Mg3HgS4 (P-43m) by HSE06 → formation energy per atom -1.24 eV/atom
ZnC2S2O6F6 (R-3) by HSE06 → computed lowest direct bandgap 8.33 eV
V4W3Rh (Pmmm) by r²SCAN → interband contribution to ε_2 at 3 eV 23, interband contribution to ε_2 at 5 eV 16
NbRuC (P3m1) by PBEsol (remark: without LO-TO splitting) → maximum zone-center phonon frequency (no LO-TO splitting) 624 cm^-1
Sn3As2Te6 (R-3m), 119Sn nuclear gamma resonance (NGR) spectrum by r2SCAN+rVV10 → site-averaged isomer shift δ_IS (CaSnO3 or SnO2 reference) 3.38 mm/s
interface of GaAs with AlAs on Al0.8125Ga0.1875As(001) by HSE06 + SOC → E_c(second layer) - E_c(first layer) 0.112 eV, E_v(first layer) - E_v(second layer) 0.601 eV, computed energy gap of the first layer 1.28 eV, computed energy gap of the second layer 1.99 eV [experiment: the interface of AlAs with GaAs: valence band offset = 0.42 eV (GaAs's edge is the higher, (110) face, GaAs grown on AlAs, XPS); the interface of GaAs with AlAs: conduction band offset = 0.29 eV (AlAs's edge is the higher, 300 K)]
Cu3PO4 (P-43m) by r²SCAN → Re(ε) at 633 nm 4.5, imaginary part of the dielectric constant at a wavelength of 633 nm 1.1
(1 1 0)-oriented LaCu2SnSb surface (P4/nmm), 4.4 Å thick film by HSE06 (remark: doubtful) → electronic DOS in a window of about ±0.2 eV centered on the Fermi energy 0.387 states/eV per atom
HgInTeI (P3m1) by r2SCAN+rVV10 shifted to the HSE06 gap → long-wavelength limit of the optical refractive index n_∞ 2.78, ion-clamped dielectric constant 7.72, index of refraction n for 589 nm light 3.24, long-wavelength birefringence 0.245, optical birefringence at 589 nm 0.444, direct absorption onset at α = 1 μm⁻¹ 1.59 eV
Mo2Te3Se (Pm) by r2SCAN+rVV10 → cell volume per atom 25.2 A^3/atom
Be2Ge2AsP3 (C2), vanadium-for-Ge substitution, at the chemical potential limit most favorable to the defect by r2SCAN with HSE06 band edges → formation energy with the Fermi level at midgap 1.53 eV
TaAgCu4 (F-43m) by PET-OMAD-S (machine-learned potential) → lowest optical phonon frequency at Γ (imaginary shown as negative) 79.69 cm^-1
interface of In0.5Ga0.5As0.875P0.125 with In0.375Ga0.625P0.9375Sb0.0625 on GaAs(001) by HSE06 + SOC → E_c(second layer) - E_c(first layer) 0.445 eV, E_v(first layer) - E_v(second layer) 0.371 eV, computed energy gap of the first layer 0.907 eV, computed energy gap of the second layer 1.723 eV
Fm-3m Cu (100) grown on I4/mmm Ba2ZnN2 (001) by r2SCAN+rVV10 (remark: this method failed a lab check: work of separation) → interfacial work of separation 1.05 J/m2
SrB2O4 (Pbcn), electron transport by HSE06 + SOC → Seebeck coefficient α for a doping density of 1e+18/cm³ at 900 K -555 μV/K, Seebeck coefficient α for a doping density of 1e+19/cm³ at 900 K -358 μV/K, Seebeck coefficient α for a doping density of 1e+20/cm³ at 900 K -171 μV/K
melilite-type Sr2ZnGe2OS6 by r2SCAN shifted to the HSE06 gap → direct absorption onset at α = 1 μm⁻¹ 3.73 eV, computed blueshift of the absorption onset from the bandgap 0.14 eV, direct absorption onset at α = 10 μm⁻¹ 4.49 eV, direct-transition absorption coefficient α(589 nm) 0.00 per μm, ideal solar cell efficiency for a 0.5 μm thick absorber with direct absorption only 0.5 %
Rb2BiPaO6 (Fm-3m) by r²SCAN → average volume of rubidium atoms by Bader partitioning 21.7 Å^3, average volume of bismuth atoms by Bader partitioning 12.8 Å^3, average volume of protactinium atoms by Bader partitioning 15.4 Å^3, average volume of oxygen atoms by Bader partitioning 14.5 Å^3
BaCu3Ti4O12 (Im-3) by r2SCAN+U → E above hull 74 meV atom⁻¹, density 5.61 g/cm^3
Na2NiRh2S6 (C2/m) by r²SCAN → zz component of the Na electric-field-gradient tensor in its principal axis system -0.40 ×10²¹ V/m², electric field gradient asymmetry η at the sodium nucleus 0.14, magnitude of e²qQ/h at the Na site 1.01 MHz, highest NQR transition frequency for Na 0.509 MHz, zz component of the Ni electric-field-gradient tensor in its principal axis system 1.95 ×10²¹ V/m², electric field gradient asymmetry η at the nickel nucleus 0.94
Ba3ZnO4 (R-3c) by r2SCAN shifted to the HSE06 gap → long-wavelength limit of the optical refractive index n_∞ 1.95, ion-clamped dielectric constant 3.79, index of refraction n for 589 nm light 1.99, long-wavelength birefringence 0.019, optical birefringence at 589 nm 0.018, Abbe number 27
Ta3WN4 (P-6m2) by SCAN → electronic DOS in a window of about ±0.2 eV centered on the Fermi energy 0.274 states/eV per atom
Sb2AsS2 (C2/m), Pt substituting for As, 1 in 6 by r2SCAN+D3(BJ) → lattice constant a 10.95 Å, unit-cell parameter b 3.940 Å, c 12.18 Å, mean dopant–neighbour distance over the 3 closest atoms 2.592 Å, ΔV_atom/V_atom -2.479 %
HgGeSe (C2/m) by r2SCAN+rVV10 → formation energy per atom -0.04 eV/atom
MgHg4Te5 (I-4m2) by a fit to the RPA's screening (on r2SCAN's bands) → range-separation parameter μ 1.10 Å⁻¹